With r2SCAN, we obtain for Ag5 Al7 [Pm, no. 6] a PDOS(EF) of silver 4d orbitals per eV per atom of Ag of 0.063 and a PDOS(EF) of aluminum 3p orbitals per eV per atom of Al of 0.28.
Calculations on the (010) surface of ZnMoO4 [P2/c] (ending in 2 O over Zn) with r2SCAN yield a direction-averaged surface stress (tensile positive) of 1.0 N/m.
Calculations on Cl1 Gd1 O3 Se1 [Pnma, no. 62] with r2SCAN+U, at the ground state's structure yield an estimated EC − E_5d(Ce³⁺) of 0.41 eV.
Calculations on a monoclinic Y2SiO5 (20-1)/phosphorene stack, which rearranged with r2SCAN+rVV10 (remark: an idealized interface; this method failed its lab check) yield an ion-clamped inverse interfacial capacitance Ci⁻¹ of 2.0 m²/F and an interface contribution to EOT (frozen ions) of 0.7 Å.
With r2SCAN+U, we obtain for Bi2 Ni1 O6 [Pnnm, no. 58] (at 300 kelvin) a cubic-to-harmonic force ratio in percent at classical thermal displacements of 16, a four-phonon percentage of the total scattering rate of heat-carrying phonons of 4 and a percentage contribution of tunneling to thermal conductivity of 1.
Calculations on electrons in LiAsF6 [R-3] with r2SCAN + spin-orbit coupling yield a maximum S²σ/τ at 300 K of 4.3 ×10¹⁰ W/(m K² s), a maximum S²σ/τ at 600 K of 11 ×10¹⁰ W/(m K² s) and a maximum S²σ/τ at 900 K of 19 ×10¹⁰ W/(m K² s).
Calculations on the 57Fe Mössbauer spectrum of C16H16BClFeO3 [P-1, no. 2] with r2SCAN+rVV10 yield a Fe isomer shift relative to α-Fe of -0.19 mm/s, an electric quadrupole splitting at the iron nucleus of 1.64 mm/s, a Vzz at the Fe nucleus of 9.29 ×10²¹ V/m² and an EFG asymmetry parameter η at the Fe site of 0.62.
With r2SCAN+U, we obtain for K5 Ni6 O12 [P1, no. 1] (remark: the magnetic order is undecided) a magnetization M of 0.0 μ_B/atom.
With r2SCAN+rVV10, we obtain for Br6 Hf1 Li1 Na1 [P-31c, no. 163] an EFG asymmetry parameter η at the Hf site of 0.00, a magnitude of the Hf quadrupole coupling constant of 34.0 MHz, a highest nuclear quadrupole resonance frequency of hafnium of 7.28 MHz, a Vzz at the Br nucleus of 15.1 ×10²¹ V/m², an EFG asymmetry parameter η at the Br site of 0.50 and a magnitude of the Br quadrupole coupling constant of 113 MHz.
Calculations on Cs3 F6 Nb2 O6 Ta1 [Pc, no. 7] with r2SCAN yield an electronic part of the relative permittivity (εel) of 3.34, a frequency of the lowest Γ-point optical mode of 31 1/cm, a highest optical phonon frequency for q → 0 including the nonanalytic term of 940 1/cm and an average frequency ω_avg of the polar lattice vibrations of 44 1/cm.
With r2SCAN+rVV10, we obtain for Bi2 Fr2 Sn1 [Ibam, no. 72] a ΔHf of -0.4 eV/atom.
With r2SCAN+U, we obtain for F8 Np2 Tl1 [C2/m, no. 12] a magnetization M of 0.0 μ_B/atom.
With r2SCAN, we obtain for In1 Sr5 [Cmmm, no. 65] an average volume per atom of 45 A^3/atom.
With r2SCAN, we obtain for K2 Sb2 Th1 [P-3m1, no. 164] a ΔHf of -0.8 eV/atom.
With r2SCAN, we obtain for As2 Mn1 Ti1 [P-3m1, no. 164] an unscreened free-carrier plasma energy ħω_p of 4.28 eV, a lowest plasmon frequency of 19.09 eV, an opaque-surface solar absorptance α_sol of 48 %, a visible transmittance T_vis at a film thickness of 10 nm of 28 %, a hyperbolic window width of 0.00 eV and an average interband dielectric loss factor ε″ over the 800–2500 nm band of 20.
With r2SCAN, we obtain for NiPdZnGa [F-43m] a number of electrons in occupied 4s states per Ga atom of 1.3, a centre of gravity of the occupied Ga 4s states with respect to the Fermi energy of -7.58 eV, a number of electrons in occupied 4p states per Ga atom of 2.7 and a centre of gravity of the occupied Ga 4p states with respect to the Fermi energy of -4.07 eV.
Calculations on KTa0.25Sb0.75O3/NaTaO3, (001) orientation, at the in-plane lattice constant of SrTiO3 with a dielectric-dependent hybrid + spin-orbit coupling (remark: this method failed a lab check: barrier for electrons) yield a conduction-band offset (second layer minus the first layer) of 1.16 eV.
With PBEsol+D3(BJ), we obtain for RbAu3Te2 [P-3m1] (remark: doubtful: it relaxed to a cell whose proportions differ from the given one's by over 8%) a hole eff. mass (directional harmonic avg.) of 0.323 m_e.
Calculations on Ag2SnTeS2 [Cmc21] with HSE06 + spin-orbit coupling yield an undoped electrical conductivity over relaxation time along the a axis at 600 K of 0.00010 ×10¹⁸ per Ω m s, an undoped electrical conductivity over relaxation time along the a axis at 900 K of 0.0059 ×10¹⁸ per Ω m s, an undoped electrical conductivity over relaxation time along the b axis at 600 K of 0.00013 ×10¹⁸ per Ω m s, an undoped electrical conductivity over relaxation time along the b axis at 900 K of 0.0077 ×10¹⁸ per Ω m s, an intrinsic electrical conductivity in the c direction divided by the relaxation time at 600 K of 0.00016 ×10¹⁸ per Ω m s and an intrinsic electrical conductivity in the c direction divided by the relaxation time at 900 K of 0.0093 ×10¹⁸ per Ω m s.
With HSE12s, we obtain for Be3 Cd2 Se5 [I-4m2, no. 119] a computed minimum direct band gap of 2.823 eV.
Calculations on the (010) face of pavonite (AgBi3S5) (outermost layer AgBi3S5, subsurface AgBi3S5) with r2SCAN yield a direction-averaged surface stress (tensile positive) of 0.1 N/m.
Calculations on a Mg vacancy (V_{Mg}) in ordered Mg0.4Zn0.6Se0.2S0.8 [I-4m2, no. 119] with r2SCAN with HSE06 band edges (remark: further charges may be stable) yield a no. of unpaired electrons for defect charge +2 of 0.00, a no. of unpaired electrons for defect charge 0 of 0.00, a no. of unpaired electrons for defect charge -1 of 1 and a no. of unpaired electrons for defect charge -2 of 0.00.
With r2SCAN, we obtain for S6 Sc5 Y1 [C2/m, no. 12] an unscreened free-carrier plasma energy ħω_p of 5.95 eV, a lowest principal unscreened plasma frequency of 5.65 eV, a lowest plasmon frequency of 2.82 eV, a transparency bandwidth above the plasmon resonance of 0.00 eV, a −Re(ε)/Im(ε) at a wavelength of 633 nm of 2.8 and an opaque-surface solar absorptance α_sol of 26 %.
Calculations on cubic Laves phase NbCo2 with vdW-DF-cx yield a ΔHf of -0.2 eV/atom. As measured, it has a formation enthalpy of -13.7 kcal/mol, or -0.198 eV/atom (298 K).
With r2SCAN, we obtain for Ca1 Ga4 Sc3 [P4/mmm, no. 123] an average volume per atom of 20 A^3/atom.
Calculations on Al2 Mn1 Ta1 [P4/mmm, no. 123] with PET-OMat-S (machine-learned potential) (remark: without LO-TO splitting) yield a highest-frequency Γ mode without LO–TO splitting of 317 1/cm.
Calculations on Ge1 Mn1 Zr1 [Pnma, no. 62] with r2SCAN yield a number of electrons in occupied 4d states per Zr atom of 3.2, a centre of gravity of the occupied Zr 4d states with respect to the Fermi energy of -2.14 eV, a number of electrons in occupied 3d states per Mn atom of 5.6, a centre of gravity of the occupied Mn 3d states with respect to the Fermi energy of -2.99 eV, a number of electrons in occupied 4s states per Ge atom of 1.4 and a centre of gravity of the occupied Ge 4s states with respect to the Fermi energy of -9.46 eV.
With B3LYP, we obtain for Bi2 Cl3 Cs3 I6 [P-3m1, no. 164] (remark: it relaxed far from the starting structure) a computed lowest direct bandgap of 3.47 eV. As measured, it has a band gap of 2.07 eV.
With r2SCAN, we obtain for Nb4Se3S3 [P-1] (2 + 2 superlattice) a ΔHf of -1.1 eV/atom.
With r2SCAN + spin-orbit coupling, we obtain for Ge1 Se1 Te3 Zr1 [Cmc2_1, no. 36] (remark: The undoped crystal's own electrons and holes change the coefficient by 10 μV/K or more up to 10¹⁸ per cm³ at 600 K and up to 10¹⁹ at 900 K, and the second set's often at heavier doping and lower temperature too. Those values hang on the gap, and on giving electrons and holes the same relaxation time. r2SCAN usually makes a gap too narrow. HSE06 gives these bands a gap of 0.84 eV) a S (undoped, τ ∝ 1/DOS, 300 K) of 448 μV K⁻¹, a S (undoped, τ ∝ 1/DOS, 600 K) of 234 μV K⁻¹ and a S (undoped, τ ∝ 1/DOS, 900 K) of 154 μV K⁻¹.
With r2SCAN, we obtain for C3 Sn4 Y10 [I4/mmm, no. 139] a shear modulus of 54 GPa and an elastic modulus of 133 GPa.
Calculations on VIrGa [P-62m] with r2SCAN yield a computed band gap including spin-orbit coupling of 0.00 eV.